* Rb3AgNp2O9 (space group P-3m1): r²SCAN hole mass (in the ab plane) 5.0 m_e, hole mass (along c) 2.8 m_e
* magnesium aluminum oxide Mg3Al4O9 (space group No. 35): HSE calculated band gap 4.6 eV
* yttrium titanium silicide YTi2Si4 (space group No. 71): r²SCAN resistivity times mean free path along worst axis 27.2 ×10⁻¹⁶ Ω m²
* Pb5C4Ge (space group No. 119), ε_biax = +1% in the (001) plane: HSE density of states within about 0.2 eV of the Fermi level 0.146 states/eV per atom, energy relative to the unstrained cell 1.657 meV/atom, mean in-plane stress, positive in tension 1.168 GPa
* MgNiGa2 (space group Cmcm): r²SCAN colour CIELAB (L*) 78, colour CIELAB (a*) 1, colour CIELAB (b*) 0.00, colour CIELAB (C*) 1
* delta-NiIn: r²SCAN superconducting temperature at other mu star (0.10) 0.27 K, superconducting temperature at other mu star (0.16) 0.00 K
* tungsten carbide W2C (space group No. 162): r²SCAN plasma frequency 4.97 eV, rms Fermi velocity 4.66 ×10⁵ m/s, resistivity times mean free path 9.75 ×10⁻¹⁶ Ω m², lowest plasma frequency 4.93 eV, highest plasma frequency 5.06 eV, resistivity times mean free path along best axis 9.29 ×10⁻¹⁶ Ω m²
* vacancy-ordered double perovskite Cs2TeBr6, at 300 kelvin: r2SCAN+rVV10 median free path (heat carriers) 3.5 nm, median speed (heat carriers) 1.3 km/s, median lifetime (heat carriers) 3.0 ps
* C9H9NO2S (space group No. 2): r2SCAN+rVV10 formation energy -0.2 eV per atom
* Pd-Cu-Bi compound Pd9Cu2Bi (space group No. 123): r²SCAN permittivity at 633 nm (ε1) -11, permittivity at 633 nm (ε2) 20
* MgVRuCo (space group F-43m), neutral Co vacancy, 32-atom cell: r²SCAN mean outward shift of the defect site's first shell of neighbours -0.043 Å, largest shift of a host atom 0.105 Å
* magnesium aluminum vanadium oxide MgAl2VO6 (space group No. 1): r2SCAN+U elastic constant (C44) 110 GPa, elastic constant (C55) 105 GPa, elastic constant (C66) 128 GPa, elastic constant (C14) -18.8 GPa, elastic constant (C15) 3.5 GPa, elastic constant (C16) 1.4 GPa
* F-43m ZnTe(100) on Pbam PbZrO3(001): r2SCAN+rVV10 work of separation 1.01 J/m², shortest distance across 1.92 Å, interface dipole 0.852 eV
* C13H13NO2S (space group No. 4): r2SCAN+SOC valence spin splitting 0.00 meV, conduction spin splitting 0.00 meV
* bonattite (CuSO4·3H2O): r2SCAN+U+rVV10 site moments (Cu) 0.77 μB
* RbKMoCl4Br2 (space group C2), -1.2% uniaxial strain along [001]: GGA-PBEsol volume 28 Å³ per atom